Calculated properties

At the r²SCAN level, tetragonal CaNdNi6 [P4/mmm] shows a unit cell volume of 128.2 Å³ and a number of formula units Z of 1.

At the r²SCAN level, monoclinic HfPdSi [P21/m] shows a unit cell volume (18 atoms) of 288.8 Å³.

According to r²SCAN, defect pyrochlore PbTcO3 has a unit cell volume of 1115 Å³, a number of formula units Z of 16 and a volume per atom of 13.94 Å³.

According to SevenNet-l3i5 (machine-learned potential), orthorhombic CuSO4 [Pmn21] has a unit cell volume of 152.5 Å³, a number of atoms in the cell of 12 and a volume per atom of 12.70 Å³.

At the r2SCAN+rVV10 level, tetragonal KFePO4 [I-4] shows a unit cell volume of 204.0 Å³ and a number of atoms in the cell of 14.

According to PET-OMat-S (machine-learned potential), tetragonal RbCuGaN2 [P-4m2] has a unit cell volume of 89.25 Å³ and a number of formula units Z of 1.

According to r²SCAN, orthorhombic GaVO4 [Cmcm] has a unit cell volume of 274.8 Å³, a number of formula units Z of 4 and a volume per atom of 11.45 Å³.

According to GGA-PBEsol, rhombohedral V2MnGaO6 [R3] has a unit cell volume (hexagonal axes, 30 atoms) of 298.1 Å³.

At the GGA-PBEsol level, triclinic Nb4W [P-1] shows a unit cell volume (Z = 1) of 85.34 Å³.

At the r²SCAN level, hexagonal ZnMoN2 [P63mc] shows a unit cell volume (Z = 2) of 83.60 Å³.

At the LDA level, tetragonal TiTaGe2 [P4/mmm] shows a unit cell volume of 62.23 Å³ and a number of atoms in the cell of 4.

At the r2SCAN+rVV10 level, trigonal Ge2Sb2Se5 [P-3m1] shows a unit cell volume (Z = 1) of 224.1 Å³.